Calculated properties

| crystal | system | theory | remark | site-to-site standard deviation of the ε(+1/0) transition level relative to the valence band maximum [eV] | site-to-site standard deviation of the ε(0/-1) transition level relative to the valence band maximum [eV] | site-to-site standard deviation of the ε(+1/-1) transition level relative to the valence band maximum [eV] |
|---|---|---|---|---|---|---|
| amorphous AlN | interstitial Ag | HSE06 hybrid DFT | this method failed its lab check in oxides; a learned potential made the glass; the carrier often lies away from the defect | 0.49 | 0.51 | 0.46 |